Simulation summary

La2CuSb4 (P-4m2) by r2SCAN+rVV10 => quadrupole coupling size (Cu) 4.20 MHz, highest NQR line (Cu) 2.10 MHz
LiTcCl6 (C2/m) by r2SCAN+rVV10 => lowest optical phonon at the zone centre (negative if imaginary) 66.54 cm⁻¹
BaPtZn (P63/mmc) by r²SCAN => states at the Fermi level per eV per atom of its element (Ba 5d) 0.45, states at the Fermi level per eV per atom of its element (Pt 5d) 0.13, states at the Fermi level per eV per atom of its element (Zn 3d) 0.006
Ti2PtCu2AuZn2 (P-4m2) by r²SCAN => mean Bader basin volume (Ti) 9.8 Å³, mean Bader basin volume (Pt) 21.9 Å³, mean Bader basin volume (Cu) 13.9 Å³, mean Bader basin volume (Au) 21.8 Å³, mean Bader basin volume (Zn) 12.2 Å³